DFT results

When Ti2Nb3CN4 (Immm) is calculated with PBEsol, the cell volume V (Z = 2) is 202.5 Å³.